DFT results

- La2Au2In (P4/mbm), element: H: r²SCAN average binding energy E<sub>b</sub> of the hydrogen filling the structure 0.17 eV